formula & space group & functional & remark & result \\
\hline
glassy SiBO$_{x}$ (Si:B = 65:35) & - & r2SCAN+rVV10 & a learned potential made the glass & electronic contribution to the dielectric constant 2.12; ε$_{s}$ 3.63 \\
YSnN$_{2}$ & R-3m, no. 166 & PET-OMat-S (machine-learned potential) & - & second-order elastic constant C$_{44}$ 46.56 GPa; isotropic Poisson ratio (VRH) 0.305; longitudinal sound speed in the polycrystalline material 5.758 km/s; transverse sound velocity v$_{t}$ of the polycrystalline aggregate 3.048 km/s; Debye temperature from elastic constants 411.2 K \\
Cu$_{2}$ZnCl$_{4}$ & P-42m, no. 111 & HSE06 & - & atomic volume 22.7 Å³ per atom \\
V$_{5}$MnRu$_{2}$ & I4/mmm, no. 139 & r²SCAN & - & formation energy -0.30 eV atom⁻¹ \\
glassy Hf-Ge-O (cation ratio Hf:Ge = 92:8) & - & r2SCAN+rVV10 & a learned potential made the glass & harmonic phonon specific heat at 100 K 0.118 kJ/(kg K); harmonic phonon specific heat at 150 K 0.175 kJ/(kg K); harmonic phonon specific heat at 200 K 0.220 kJ/(kg K); harmonic phonon specific heat at 250 K 0.254 kJ/(kg K); harmonic phonon specific heat at 300 K 0.279 kJ/(kg K); harmonic phonon specific heat at 400 K 0.311 kJ/(kg K) \\
Mg$_{3}$Rh$_{4}$As & I4/mmm, no. 139 & r²SCAN & - & G-modulus 79.6 GPa; E-modulus 203 GPa; lateral contraction ratio ν 0.28; D$_{calc}$ 8.14 g/cm³; incompressibility K 151 GPa; universal anisotropy factor A$_{U}$ 0.02 \\
Mg$_{2}$Sn$_{2}$Se$_{3}$Te & Cm, no. 8 & GGA-PBEsol & doubtful & static dielectric constant 70.7 \\
Ra$_{2}$Cu$_{2}$O$_{3}$ & C2/m, no. 12 & r²SCAN & - & electron mass 12° off the [10−1] direction 0.53 m_0; effective electron mass in the b direction 1.1 m_0; electron m* at 32° relative to the a–b plane normal 1.2 m_0 \\